According to DFT-r2SCAN, Ca2AgSbO6 (P21/m) has a total spin moment per formula unit of 0.00 μB.

According to DFT (LDA), TiCrV$_2$O$_8$ (C2/m, #12) (remark: another spin order may be lower) has a magnetic moment per formula unit of 2.05 μB.

According to SCAN, Ba$_3$CaFeRuO$_9$ (P3m1, #156) (remark: another spin order may be lower) has a magnetic moment per formula unit of 6.0 μB.

At the r2SCAN+rVV10 level, SrCaPdO$_3$ (Imm2, #44) shows a net moment of 0.00 μB/formula unit.

At the DFT-r2SCAN level, MnCo$_5$As (P4/mmm, #123) (remark: doubtful: it relaxed to a cell whose proportions differ from the given one's by over 8%; another spin order may be lower) shows a magnetic moment per formula unit of 11.75 μB.

At the DFT-r2SCAN level, VNiPd (Imm2, #44) shows a magnetic moment of 0.00 μB/formula unit.

At the DFT-r2SCAN level, Nd$_2$(O$_2$)$_3$ (R$\bar{3}$c, #167) (remark: 4f moments left out) shows a net magnetic moment of 0.00 μB/formula unit.

At the r2SCAN+rVV10 level, MnPSe$_4$ (P$\bar{1}$, #2) (remark: another spin order may be lower) shows a total spin moment of 2.38 μB/formula unit.